{"compound": "Rb2MnCl6", "space_group": "Fm-3m", "method": "r2SCAN+U+rVV10", "energy above hull (E_hull) [meV per atom]": 0.0, "calculated density [g/cm3]": 3.14}
{"compound": "La2AgCuO2Te2", "space_group": "P-4m2", "method": "r²SCAN", "energy above hull (E_hull) [meV per atom]": 29, "cohesive energy per atom [eV atom⁻¹]": 5.18, "calculated density [g/cm3]": 7.11, "formation energy E_f calculated with spin–orbit coupling (SOC) [eV atom⁻¹]": -2.069}
{"compound": "Au2BaGeSe2S2", "space_group": "C2", "method": "r2SCAN+rVV10", "energy above hull (E_hull) [meV per atom]": 31, "cohesive energy per atom [eV atom⁻¹]": 3.99, "calculated density [g/cm3]": 6.57, "formation energy E_f calculated with spin–orbit coupling (SOC) [eV atom⁻¹]": -0.799}
{"compound": "C8H18Cl4N2O4Pt", "space_group": "P2_1/c", "method": "r2SCAN+rVV10", "energy above hull (E_hull) [meV per atom]": 134, "cohesive energy per atom [eV atom⁻¹]": 4.21, "calculated density [g/cm3]": 2.55, "formation energy E_f calculated with spin–orbit coupling (SOC) [eV atom⁻¹]": -0.532}
{"compound": "HgAgLiBr4", "space_group": "Imma", "method": "r2SCAN+rVV10", "energy above hull (E_hull) [meV per atom]": 29, "cohesive energy per atom [eV atom⁻¹]": 2.46, "calculated density [g/cm3]": 5.55, "formation energy E_f calculated with spin–orbit coupling (SOC) [eV atom⁻¹]": -0.820}
{"compound": "CaFe2O2(AsO4)2", "space_group": "C2/m", "method": "r2SCAN+U", "energy above hull (E_hull) [meV per atom]": 156, "calculated density [g/cm3]": 4.18}
{"compound": "RaCuO2", "space_group": "Cmcm", "method": "r2SCAN+U", "energy above hull (E_hull) [meV per atom]": 0.0, "calculated density [g/cm3]": 7.55, "formation energy E_f calculated with spin–orbit coupling (SOC) [eV atom⁻¹]": -1.801}
{"compound": "C20H12Cd3N2O12", "space_group": "P-1", "method": "r2SCAN+rVV10", "energy above hull (E_hull) [meV per atom]": 169, "cohesive energy per atom [eV atom⁻¹]": 5.26, "calculated density [g/cm3]": 2.84}
{"compound": "Co8LiO16", "space_group": "P1", "method": "r2SCAN+U", "energy above hull (E_hull) [meV per atom]": 149, "calculated density [g/cm3]": 4.70}
{"compound": "MnFeP2O8", "space_group": "P2_1/m", "method": "r2SCAN+U", "energy above hull (E_hull) [meV per atom]": 10, "calculated density [g/cm3]": 3.65}
{"compound": "TiCoCa2O6", "space_group": "P2_1/c", "method": "r2SCAN+U", "energy above hull (E_hull) [meV per atom]": 53, "calculated density [g/cm3]": 4.45}
{"compound": "SnTi2Zn2O7", "space_group": "Cmcm", "method": "r²SCAN", "energy above hull (E_hull) [meV per atom]": 112, "cohesive energy per atom [eV atom⁻¹]": 5.30, "calculated density [g/cm3]": 4.65, "formation energy E_f calculated with spin–orbit coupling (SOC) [eV atom⁻¹]": -2.339}
{"compound": "ThNd2PN5", "space_group": "I4/mcm", "method": "r²SCAN", "remark": "4f levels left out", "energy above hull (E_hull) [meV per atom]": 11, "calculated density [g/cm3]": 8.53}
{"compound": "PdRb4P2S8", "space_group": "P-1", "method": "r2SCAN+rVV10", "energy above hull (E_hull) [meV per atom]": 0.0, "cohesive energy per atom [eV atom⁻¹]": 3.64, "calculated density [g/cm3]": 3.11}
{"compound": "Cs2Ag2SnTe4", "space_group": "Fmm2", "method": "r2SCAN+rVV10", "energy above hull (E_hull) [meV per atom]": 0.0, "cohesive energy per atom [eV atom⁻¹]": 3.01, "calculated density [g/cm3]": 5.77, "formation energy E_f calculated with spin–orbit coupling (SOC) [eV atom⁻¹]": -0.630}
{"compound": "Rb2SnO2", "space_group": "P-1", "method": "r²SCAN", "energy above hull (E_hull) [meV per atom]": 0.0, "cohesive energy per atom [eV atom⁻¹]": 3.60, "calculated density [g/cm3]": 4.34, "formation energy E_f calculated with spin–orbit coupling (SOC) [eV atom⁻¹]": -1.513}
{"compound": "ZnV2O10P2", "space_group": "Fdd2", "method": "r2SCAN+U", "energy above hull (E_hull) [meV per atom]": 54, "calculated density [g/cm3]": 4.10}
{"compound": "Gd2BaSi2S8", "space_group": "Cc", "method": "r²SCAN", "energy above hull (E_hull) [meV per atom]": 0.0, "cohesive energy per atom [eV atom⁻¹]": 5.01, "calculated density [g/cm3]": 4.03}
{"compound": "UBr4Cl", "space_group": "P-1", "method": "r2SCAN+rVV10", "energy above hull (E_hull) [meV per atom]": 2, "cohesive energy per atom [eV atom⁻¹]": 3.72, "calculated density [g/cm3]": 4.87, "formation energy E_f calculated with spin–orbit coupling (SOC) [eV atom⁻¹]": -1.534}
{"compound": "V2RbCsO6", "space_group": "C2/c", "method": "r²SCAN", "energy above hull (E_hull) [meV per atom]": 18, "cohesive energy per atom [eV atom⁻¹]": 5.31, "calculated density [g/cm3]": 3.51}
{"compound": "MgSiF6·6H2O", "space_group": "P2_1/c", "method": "r2SCAN+rVV10", "energy above hull (E_hull) [meV per atom]": 3, "cohesive energy per atom [eV atom⁻¹]": 4.06, "calculated density [g/cm3]": 1.87, "measured": "density = 1.788 g/cm³"}
{"compound": "AuScSnSe3", "space_group": "Pnma", "method": "r2SCAN+rVV10", "energy above hull (E_hull) [meV per atom]": 116, "cohesive energy per atom [eV atom⁻¹]": 4.16, "calculated density [g/cm3]": 6.72, "formation energy E_f calculated with spin–orbit coupling (SOC) [eV atom⁻¹]": -0.888}
{"compound": "CaZrO3", "space_group": "Cmcm", "method": "r²SCAN", "energy above hull (E_hull) [meV per atom]": 35, "cohesive energy per atom [eV atom⁻¹]": 6.82, "calculated density [g/cm3]": 4.55, "measured": "CaZrO3 (perovskite type, Pnma): density = 4.621 g/cm³ (X-ray cell volume)"}
{"compound": "Al9Mn2PbSrBaO20", "space_group": "P1", "method": "r2SCAN+U", "energy above hull (E_hull) [meV per atom]": 3, "calculated density [g/cm3]": 4.40, "formation energy E_f calculated with spin–orbit coupling (SOC) [eV atom⁻¹]": -3.050}